AlAgP2S6 in C2
functional: r2SCAN+rVV10
b-axis hole mass m_h,b: 0.52 m_e
hole eff. mass (18° from [101]): 1.1 m_e
hole eff. mass (11° from [10−1]): 3.0 m_e

FeCuAgF6 in C2/c
functional: r2SCAN+U
ratio of bulk modulus to shear modulus: 3.08
longitudinal speed of sound: 3.88 km/s
transverse wave speed c_T: 1.85 km/s
average sound speed v_avg: 2.08 km/s
Debye temperature: 258 K
minimum lattice contribution to the thermal conductivity: 0.73 W/m·K

AlAu2Zr3 in P4/mmm
functional: r²SCAN
worst-axis ρ_0λ: 30.7 ×10⁻¹⁶ Ω m²

GaGd3O6 in Cmc2_1, calculated at 300 K
functional: r²SCAN
median phonon MFP for thermal transport: 65 nm
median heat-carrier speed: 2.6 km/s
median lifetime of the phonons responsible for heat conduction: 19 ps

PdIrYGe2 in I-4m2
functional: r²SCAN
average interband ε₂ between 800 and 2500 nm: 36

NbCrYO7 in P2/c
functional: r2SCAN+rVV10
density: 3.90 g/cm³
E_hull (compound itself excluded from the hull): 82 meV/atom
E_coh: 6.21 eV per atom

Ta2V3Ga in R-3m
functional: r²SCAN
plasma frequency ω_p: 3.80 eV
Fermi velocity v_F (rms): 2.90 ×10⁵ m/s
λ × ρ_0: 10.4 ×10⁻¹⁶ Ω m²
ħω_p,min: 3.71 eV
plasma frequency along the direction where it is highest: 3.85 eV
electrical resistivity times electron mean free path (ρ·λ) for transport along the best axis: 9.92 ×10⁻¹⁶ Ω m²

AlZr2Y in P4/mmm
functional: HSE06
lowest Γ-point phonon frequency excluding acoustic modes (imaginary reported as negative): 118.8 cm⁻¹

MoRbBr3Cl3 in Cm
functional: r2SCAN+U+rVV10
theoretical Kane energy at the minimum direct band gap: 0.12 eV
theoretical blueshift of the optical absorption onset from the electronic band gap: 0.01 eV

PdTe5 in P2/m
functional: r2SCAN+rVV10
average QTAIM charge of Pd: -0.15 e
average QTAIM charge of Te: 0.03 e

FeCoSe3 in Pmn2_1
functional: r2SCAN+rVV10
density: 6.32 g/cm³
E_hull (compound itself excluded from the hull): 123 meV/atom
E_coh: 3.86 eV per atom
total DOS at the Fermi energy: 0.37 per eV per atom

ordered CaSe0.2S0.8 in C2/m, Li_Ca center, 4i site at (0.4, 0, 0.6)
functional: r2SCAN with HSE06 band edges
remark: further charges may be stable
(0/−) charge transition level above the VBM: 0.56 eV
(0/−) charge transition level below the CBM: 2.67 eV